Computed values

Task: estimate the DFT-r2SCAN result for orthorhombic Ba10 Cu3 La2 N6 O6 (space group Immm) (remark: the magnetic order is undecided).
Answer: net moment 1.00 μB/formula unit

Task: estimate the r2SCAN0 result for TlCaScF6 (space group F-43m).
Answer: total spin moment 0.00 μB per formula unit

Q: What does DFT-HSE06 give for tetragonal K2 O6 Te1 Ti1 (space group P4mm)?
A: The net moment per formula unit is 0.00 μB.

Task: estimate the r2SCAN+rVV10 result for rhombohedral diarsenic triselenide (space group R-3).
Answer: magnetic moment per formula unit 0.00 μB

Q: What does r2SCAN+U give for orthorhombic Mn1 O4 Pt1 (space group Fdd2)?
A: The net magnetic moment is 0.00 μB per formula unit.

Task: estimate the DFT-r2SCAN result for tetragonal Ag8 Cr1 Cu8 Ge7 Hg8 S32 (space group I-4) (remark: the magnetic order is undecided).
Answer: magnetic moment per formula unit 2.00 μB

Task: estimate the DFT-PBE result for NiPtS2 (space group P42/m).
Answer: net moment per formula unit 0.00 μB

Q: What does r2SCAN+rVV10 give for rhombohedral Bi10 Se3 (space group R-3m)?
A: The magnetic moment is 0.00 μB/formula unit.

Q: What does HSE06+D3 give for monoclinic As1 S2 Sb2 (space group C2/m)?
A: The total magnetic moment per formula unit is 0.00 μB.

Task: estimate the TM result for CrCo3 (space group P63/mmc) (remark: doubtful).
Answer: magnetic moment 0.95 μB/formula unit

Q: What does r2SCAN+rVV10 give for Rb2Cu2TiSe4 (space group Ibam)?
A: The magnetic moment per formula unit is 0.00 μB.

Task: estimate the DFT-r2SCAN result for Y3MgSn2 (space group Pnma) (remark: the magnetic order is undecided).
Answer: total spin moment 0.59 μB/formula unit

Q: What does DFT-r2SCAN give for Li3RhB2C2 (space group R-3m) (remark: the magnetic order is undecided)?
A: The total magnetic moment is 0.3 μB per formula unit.

Task: estimate the DFT-PBEsol result for cubic Fe1 Mn2 Sn1 (space group F-43m) (remark: doubtful; another spin order may be lower).
Answer: net magnetic moment 2.02 μB per formula unit

Q: What does DFT-r2SCAN give for IrCuZn6 (space group P4/mmm)?
A: The magnetic moment per formula unit is 0.00 μB.

Task: estimate the DFT-r2SCAN result for monoclinic Ce2 Fe1 N6 Re1 (space group P2_1/c).
Answer: magnetic moment 2.19 μB/formula unit

Q: What does DFT-r2SCAN give for TiIr2O6 (space group Pnnm) (remark: the magnetic order is undecided)?
A: The total magnetic moment is 0.00 μB per formula unit.

Q: What does DFT-r2SCAN give for pyrite-type PtSb2 (space group Pa-3)?
A: The total spin moment is 0.00 μB/formula unit.

Q: What does DFT-r2SCAN give for rhombohedral scandium(III) iodide (space group R-3c)?
A: The total magnetic moment per formula unit is 0.00 μB.

Task: estimate the DFT-r2SCAN result for orthorhombic C2 Fe1 Hf1 (space group Amm2).
Answer: total spin moment 0.00 μB/formula unit

Task: estimate the DFT-r2SCAN result for hexagonal Ir1 Sn1 Zr1 (space group P-62m).
Answer: total spin moment 0.00 μB/formula unit

Task: estimate the WC result for Rb2RuCl5Br (space group I4mm) (remark: other calculations of this phase find no net moment).
Answer: total spin moment per formula unit 2.00 μB

Q: What does r2SCAN+U+rVV10 give for monoclinic Co2 Cs1 F2 Li1 O10 Si4 (space group C2/m) (remark: the magnetic order is undecided)?
A: The total magnetization per formula unit is 6.0 μB.

Task: estimate the DFT-r2SCAN result for orthorhombic Ga2 Mn9 Si1 Ti6 (space group C222_1) (remark: the magnetic order is undecided).
Answer: magnetic moment 4.24 μB/formula unit